Simulation summary

Q: What does r2SCAN+D4 give for Pt2Al3 (P-3m1, No. 164)?
A: The unit-cell volume (Z = 1) is 79.00 Å³.

Task: estimate the PET-OMat-S (machine-learned potential) result for CdIn2S4 (Aem2).
Answer: conventional cell volume 758.9 Å³ and number of formula units Z 4